Computed values

| compound | space group | theory | remark | net magnetisation per formula unit [μ_B] |
|---|---|---|---|---|
| CdCl2-type CoCl2 | - | rev-vdW-DF2 | other calculations of this phase find no net moment | 3.0 |
| CuAu-type PtNi | - | PBEsol | - | 1.03 |
| MnCsBr3 | P6_3/mmc, #194 | r²SCAN+SOC | not the ground state | 5.00 |
| Ni7Fe3 | C2/m, #12 | r2SCAN | - | 14.13 |
| Mn2NCl | P-3m1 | r²SCAN+U+rVV10 | - | 0.00 |
| Au2GaBS4 | I222 | r2SCAN | - | 0.00 |
| CuCaP2O7 | P2_1/c, #14 | PBE0 | in its own antiferromagnetic order | 0.00 |
| TiVO4 | I-4m2 | PBEsol+SOC | - | 0.97 |
| Ca2Si | P63/mmc | HSE06+D3 | - | 0.00 |
| Hf2Y19N23 | P4/mmm, #123 | r2SCAN | - | 0.00 |
| Pt2RhNi | P4/mmm, #123 | r2SCAN | - | 2.77 |
| Pd5Te6 | C2/m | r²SCAN+rVV10 | - | 0.00 |
| MnB2O4 | I-4, #82 | r2SCAN | - | 0.00 |
| MgSr2BaSi2O8 | P-3m1, #164 | r2SCAN | - | 0.00 |
| Zn6HgGe7F42 | R-3, #148 | r2SCAN | - | 0.00 |
| CuTi2O2(PO4)2 | P21/c | r²SCAN+U | - | 0.00 |
| Bi24TcSb7Se48 | Cm | r²SCAN+rVV10 | the magnetic order is undecided | 2.00 |
| (NH4)2CdNi(SCN)6 | P2_1/c, #14 | r²SCAN+rVV10 | - | 2.00 |
| NaBi | P4/mmm | r²SCAN+rVV10 | - | 0.00 |
| Cu3Ni7 | C2/m, #12 | PBEsol | - | 3.11 |
| CrNa4O5 | I4, #79 | r²SCAN+U | - | 0.00 |
| AlIr4Fe2Mg | P4/mmm, #123 | r2SCAN | - | 9.02 |
| Hg2CdZnSeS3 | Cm | r²SCAN+rVV10 | - | 0.00 |
| BiCaLi2 | Fm-3m, #225 | r2SCAN | the magnetic order is undecided | 0.94 |